r2SCAN gives Mg4VRh5 [P4/mmm] a spectral width of the hyperbolic regime of 0.00 eV and an avg. Im ε_inter for λ from 800 to 2500 nm of 42. r2SCAN+rVV10 predicts that the barium manganese antimonide Ba4MnSb4 [P42/nmc, no. 137] has a magnetic moment at the Mn site of 3.86 μB and a magnetic moment at the Sb site of -0.12 μB. PET-OMAD-S (machine-learned potential) gives the molybdenum nitride MoN2 [P63/mmc, no. 194] (+2.4% strain applied along the [11-20] axis) a volume of 9.4 Å3/atom. r2SCAN+U gives NiCoMnF6 [P42nm] (remark: without LO-TO splitting) a maximum zone-center phonon frequency (no LO-TO splitting) of 510 cm-1. r2SCAN gives intermetallic NbZn13 [C2/m, no. 12] an absorptive part of the interband relative permittivity at 3 eV of 26 and an absorptive part of the interband relative permittivity at 5 eV of 5.4. r2SCAN+rVV10 gives MnK4As2S8 [P2/c, no. 13] a CBM effective mass of 13.00 m_0. HSE06 gives the cubic ZnSe(110)/tetragonal AlInAs2(100) [zincblende (110)] interface, coincidence cell 3 (remark: this method missed its lab check) a VBO (ZnSe relative to AlInAs2) of -0.89 eV and a CBO (ZnSe relative to AlInAs2) of 0.05 eV. r2SCAN predicts that the (01-15) facet of tungsten rhenium carbide W2Re10C7 [R-3m, no. 166] has a workfunction of 4.97 eV. r2SCAN predicts that the niobium iridium silicide Nb2IrSi2 [P4/mbm, no. 127] has a σ_abs/V for a small spherical nanoparticle in water at λ = 400–700 nm of 9.4 μm²/μm³ and a σ_abs/V for a small spherical nanoparticle in water at λ = 700–1350 nm of 5.0 μm²/μm³. r2SCAN gives intermetallic Ti7Mn8Ga [R3m, no. 160] a D_calc of 5.92 g/cc, a cohesive energy per atom of 3.99 eV per atom and an electronic DOS g(E_F) of 1.06 per eV per atom. r2SCAN and HSE06 predicts that the calcium bismuth ruthenium oxide CaBi2RuO6 [C2, no. 5] (remark: signs depend on the cell's orientation) has a piezo constant e14 of -2.62 C/m², a piezo constant e16 of -2.56 C/m², a piezo constant e21 of 2.74 C/m², a piezo constant e22 of 7.89 C/m², a piezo constant e23 of 3.40 C/m² and a piezo constant e25 of -1.25 C/m². r2SCAN+rVV10 gives InAsTe [Pnma, no. 62] a G-modulus of 15 GPa and a Young's modulus of 38 GPa. bond-order (force field) gives Cd6Se5Te(10-10) surface [P31m, no. 157] (thickness t = 19.6 Å) an E_surf of 0.72 J/m2. r2SCAN+rVV10 predicts that NaBr·2H2O [P21/c, no. 14] has an intralayer electron effective mass of 0.43 m_0, a density of states effective mass for electrons of 0.43 m_0, a 300 K effective density of conduction-band states N_C of 7e+18 cm⁻³, an energy separation to the next conduction band of 1.59 eV, a hole effective mass of 17 m_0 and an in-plane hole effective mass of 16 m_0. r2SCAN gives intermetallic Mn2CoGa [Fm-3m, no. 225] an incompressibility of 127 GPa. r2SCAN gives Ca2Ir3O8 [C2/m] (no spin) a ΔH_f of -1.61 eV per atom. PBEsol predicts that Mn3HgS2Se2 [R3m] has a density of states within about 0.2 eV of the Fermi energy of 0.335 states/eV per atom, a spin polarization P close to the Fermi level of -61.97 % and a max. atomic spin moment m_s of 4.307 μB. r2SCAN gives the strontium magnesium copper arsenide Sr3Mg2Cu2As4 [P-3m1, no. 164] a centroid of the Sr-projected phonon DOS of 114 cm-1, a centroid of the Mg-projected phonon DOS of 250 cm-1, a centroid of the Cu-projected phonon DOS of 125 cm-1 and a centroid of the As-projected phonon DOS of 147 cm-1. PBEsol predicts that YCu3B2 [P6/mmm] has a ΔH_f of -0.01 eV per atom. AM05 predicts that intermetallic W3Cr [Fm-3m, no. 225] has a density of states within about 0.2 eV of the Fermi energy of 0.551 states/eV per atom. r2SCAN+SOC predicts that P_{Ge} (site 4 of 4) in tin germanide Sn5Ge7 [P-4m2, no. 115] (site fraction 1/14) has a density of states within about 0.4 eV of the Fermi energy of 0.187 states/eV per atom. r2SCAN+U gives the silver copper nickel oxide AgCu3Ni4O12 [Im-3, no. 204] an unscreened free-carrier plasma energy ħω_p of 1.73 eV, a −Re(ε)/Im(ε) at a wavelength of 633 nm of 0.03, a solar-weighted absorptance of an optically thick sample of 54 %, a light transmittance τ_v of a 10 nm layer of 52 % and an avg. Im ε_inter for λ from 800 to 2500 nm of 21. r2SCAN predicts that intermetallic Ni2ZnAl2 [P-3m1, no. 164] has a volume of 13.5 Å3/atom. r2SCAN gives the (01-18) facet of copper scandium telluride Cu3Sc3Te8 [R-3m, no. 166] an E_surf of 0.30 J/m2. HSE06 gives intermetallic CaMgLaAg(110) surface [P4mm, no. 99] (thickness t = 8.0 Å) (remark: doubtful: it includes the strain energy of another functional's geometry) an E_surf of 0.73 J/m2. r2SCAN+rVV10 shifted to the HSE06 gap predicts that C13H16O4 [P21] has a refractive index at 589 nm for light polarized along b of 1.60, a refractive index at 589 nm at 44° to the c axis of 1.66 and a real part of the refractive index at 589 nm with the electric field 38° off the a axis of 1.73. rVV10 predicts that PtHfSe3Te [P3m1, no. 156] (under biaxial strain of +1.5% in the (0001) plane, other dimensions fixed) (remark: without LO-TO splitting) has a maximum zone-center phonon frequency (no LO-TO splitting) of 195 cm-1. r2SCAN predicts that Y3Co8 [Im-3m] has a magnetic moment at the Y site of -0.20 μB. PBEsol+DMFT predicts that neutral V_{Mn} in intermetallic MnAu5Cu [P4/mmm, no. 123] (28-atom supercell) has a maximum long-time d-shell magnetic moment in the paramagnetic phase of 4.069 μB and a largest instantaneous d-shell moment m_inst of 4.136 μB. r2SCAN+rVV10 gives 3R-ZrCl2 [R3m, no. 160] a ΔH_f of -2.04 eV per atom. Experimentally, ZrCl2 (phase not stated) has a formation enthalpy of -1.734 eV/atom (298.15 K). r2SCAN predicts that the hafnium cobalt silicide Hf2Co3Si4 [Cmce, no. 64] has a L* of 72, a colour parameter a* of 1, a b* of 1 and a C* of 1. r2SCAN predicts that the yttrium iron silicide YFeSi2 [P21/m, no. 11] has a G-modulus of 78.4 GPa, a Young's modulus of 191 GPa, a lateral contraction ratio ν of 0.22, a D_calc of 5.15 g/cc, a B of 113 GPa and a universal elastic anisotropy index of 0.39.